Computed values

monoclinic TiWO₄ (space group C2/m) by r2SCAN+rVV10, from the Fermi surface -> mean plasma frequency 1.75 eV